First-principles data

O2P2Sr5 in P4/mmm by r2SCAN+rVV10 → density 3.98 g/cm³, energy above competing phases 71 meV/atom, cohesive energy 4.51 eV/atom
Cu2MgTiS4 in I-42m, F on S's site, in the growth that favours it most by r2SCAN with HSE06 band edges (remark: further charges may be stable) → formation energy with Fermi level at valence band top (charge +1) 0.55 eV, formation energy with Fermi level at valence band top (charge 0) 2.12 eV
AuBaGaZn2 in I4mm by PBEsol+D3(BJ) → volume 20.8 Å³/atom
Br6CsIn2Np in R3 by r2SCAN+rVV10 → energy above hull 80 meV/atom, cohesive energy 3.42 eV/atom, density 4.63 g/cm³, formation energy with spin-orbit coupling -1.399 eV/atom
Mo2S4V in C2/m by r2SCAN+U and HSE06 → highest polar longitudinal frequency 386 cm-1
Sb3Sn3Ti10 in P-62m by r²SCAN → field gradient Vzz (Sn) 14.3 ×10²¹ V/m², field gradient's asymmetry (Sn) 0.69, field gradient Vzz (Sb) -12.7 ×10²¹ V/m², field gradient's asymmetry (Sb) 0.48, quadrupole coupling size (Sb) 167 MHz, highest NQR line (Sb) 48.1 MHz
AgMg2InTe4 in I-42m by HSE06 with spin–orbit coupling → undoped Seebeck coefficient (900 K) -579 μV/K
BeCu2GeS2Se2 in C2 by PBEsol+D3(BJ) (remark: doubtful: it includes the strain energy of another functional's geometry) → formation energy -0.42 eV/atom